At the GGA-PBEsol level, Cu3CdZn2O6 (space group P3m1, trigonal) shows a mass density of 6.097 g/cc, an average nearest-neighbor distance of 1.960 angstrom, a length of lattice vector a of 3.212 angstrom, a c of 16.16 angstrom and a mean bond length between the Cu site and its 4 nearest neighbours of 1.951 angstrom.